Computed values

* ScSbO4 in P21/c: revPBE0 calculated largest E_g near the Fermi energy 5.002 eV, calculated E_LUMO − E_HOMO 5.002 eV
* TiNbPt3 in I4mm: PBEsol mean atomic volume 15 Å³/atom
* Zn5Ho4Ge6 in Cmc21, No. 36: r2SCAN 5d orbital population per Ho atom (occupied states) 2.3, holmium 5d band centre (filled states only, Fermi level at zero) -3.21 eV, 3d orbital population per Zn atom (occupied states) 9.9, zinc 3d band centre (filled states only, Fermi level at zero) -8.08 eV, 4s orbital population per Ge atom (occupied states) 1.5, germanium 4s band centre (filled states only, Fermi level at zero) -9.24 eV
* AgSrBa in C2/m, No. 12: r2SCAN absolute value of the nuclear quadrupole coupling constant of strontium 11.8 MHz, maximum strontium nuclear quadrupole resonance (NQR) frequency 1.89 MHz, electric field gradient V_zz at Ag -4.18 ×10²¹ V/m², EFG asymmetry parameter η at the Ag site 0.58
* ordered Sn1.5Ge1.5Pb in R3m, No. 160: PET-OMAD-S (machine-learned potential) mean atomic volume 32 Å³/atom
* (110)-oriented Cu2PtCo surface in P4mm, No. 99, slab thickness = 7.5 Å: HSE06 calculated bandgap 0.0 eV
* Li5Ni4MnO10 in P-1: r2SCAN+U mean atomic volume 8 Å³/atom
* AgPd6Ni2 in I4/mmm, No. 139, double counting: fixed, bands: r2scan, kelvin: 600: r2SCAN+DMFT at 600 K with a fixed double counting proportion of states on the magnetic ions at the poorer edge of the DMFT band gap, defined as 0 if the gap is absent or set by a broad band 0.00 %
* PtPdAgNa3Se4 in Pmn21, No. 31: HSE06 calculated smallest direct gap 1.68 eV
* K2Hg2Te2Se in C2/m: r2SCAN+rVV10 energy above the convex hull 45 meV per atom, E_coh per atom 2.26 eV/atom, density ρ 5.63 g cm⁻³, energy of formation including the spin-orbit interaction -0.692 eV/atom
* InGaSn in Fmmm: r2SCAN formation energy from the elements 0.1 eV/atom
* NiAl3 in Pmmm, -1.6% biaxial strain in the (001) plane: PET-OMAD-S (machine-learned potential) strain energy per atom 3.397 meV per atom, half-trace of the in-plane stress tensor (compression negative) -2.324 GPa
* substitutional Te on the As or P site at the In0.5Al0.5As/InP(001) heterointerface, 0.72×10¹⁴ cm⁻²: r2SCAN E_seg (relative to bulk InP) 0.01 eV, E_seg (relative to bulk In0.5Al0.5As) -0.14 eV
* Cs3RbAu2P2 in Pm: r2SCAN+rVV10 C46 5.5 GPa
* TiRbCsS3 in C2/m, No. 12: r2SCAN+rVV10 energy above the convex hull 23 meV per atom, E_coh per atom 4.24 eV/atom, density ρ 3.10 g cm⁻³
* ZrYSe3 in C2, No. 5: r2SCAN+rVV10 N(E_F) 0.47 per eV per atom
* Sc3TaCo4 in Pmmm: r2SCAN magnetization M 0.3 Bohr magnetons per atom
* Bi2Ni4Hf3Sb2 in I-42m, No. 121, evaluated at temperature T = 300 K: r2SCAN κ_ph 7.7 W/mK, lattice thermal conductivity κ_l in the absence of isotopic disorder 7.7 W/mK, κ_L at 100 nm grain size 3.9 W/mK, thermal diffusivity α (lattice only) 4.0 mm²/s, constant-volume heat capacity 1.92 MJ/(m³ K), anharmonic phonon line width in % of frequency (heat-capacity-weighted average) 0.72
* Y3SBr7 in P3m1: r2SCAN+rVV10 shifted to the HSE06 gap direct absorption edge (α = 1 μm⁻¹) 4.56 eV, calculated absorption onset energy minus bandgap 0.26 eV, direct absorption edge (α = 10 μm⁻¹) 4.83 eV, direct-transition absorption coefficient α(589 nm) 0.00 per μm, theoretical maximum power conversion efficiency of a 0.5 μm thick solar cell from direct absorption 0.0 %
* Na2AlI3 in Immm: WC hole effective mass (harmonic mean over directions) 0.412 m_0
* AlBP2 in P-4m2, No. 115, -0.5% [110] uniaxial strain: r2SCAN+D3(BJ) strain energy per atom 0.184 meV per atom, uniaxial stress σ (positive in tension) -0.707 GPa
* HgSe2 in C2/c, No. 15: r2SCAN+rVV10 formation energy from the elements -0.1 eV/atom
* La2SeF4 in P42/mnm: r2SCAN valence-band separation E_v1 − E_v2 0.00 eV
* ordered AgGaTe1.5Se0.5 in C2, No. 5, Si substituting for Ga (Si_Ga), at the defect's most favorable μ limit: r2SCAN+rVV10 with HSE06 band edges (remark: further charges may be stable) energy of formation for net charge +1 with the electron chemical potential at the VBM 0.16 eV, energy of formation for net charge -1 with the electron chemical potential at the VBM 2.47 eV